Simulation summary

With r2SCAN+rVV10, we obtain for Li2In2SiS6 [Cc, no. 9] a volume of the conventional unit cell (Z = 4) of 958.3 Å³ and a volume per atom of 21.78 Å³.

With PET-OMat-S (machine-learned potential), we obtain for HfWO4 [Cmmm, no. 65] (remark: doubtful: it relaxed to a cell whose proportions differ from the given one's by over 8%) a unit cell volume (Z = 2) of 150.8 Å³.

Calculations on MnCdTe2 [R3m, no. 160] with PET-OMat-S (machine-learned potential) (remark: not the ground state) yield a unit cell volume (hexagonal axes, 12 atoms) of 409.3 Å³.

With r²SCAN, we obtain for MgGa2SnN4 [Pmm2] a conventional cell volume of 101.2 Å³ and a number of formula units Z of 1.

With PET-OMat-S (machine-learned potential), we obtain for cubic cadmium(II) sulfide [F-43m, no. 216] a volume of the conventional unit cell of 209.2 Å³ and a number of formula units Z of 4.

Calculations on Sr2In3GaAs4 [P3m1] with r²SCAN yield a volume of the unit cell of 275.1 Å³ and a number of atoms in the cell of 10.

Calculations on filled skutterudite LaFe4Sb12 with rVV10 yield a cell volume of 803.4 Å³ and a number of atoms in the cell of 34.

With r²SCAN, we obtain for HfZrGe2As2 [P4mm, no. 99] a conventional cell volume (6 atoms) of 112.2 Å³.

Calculations on CuHg2InTeS3 [P1] with HSE06 yield a conventional cell volume (Z = 1) of 205.6 Å³.

With r²SCAN, we obtain for Cu2ZnTiS4 [P222, no. 16] a conventional cell volume of 162.1 Å³, a number of atoms in the cell of 8 and a volume per atom of 20.26 Å³.

Calculations on NiAs-type platinum monobismuthide [P63/mmc, no. 194] with r²SCAN yield a unit cell volume of 92.04 Å³ and a number of formula units Z of 2.

With PBEsol, we obtain for La2CoLiC [P4/mmm, no. 123] a cell volume of 101.7 Å³, a number of atoms in the cell of 5 and a volume per atom of 20.35 Å³.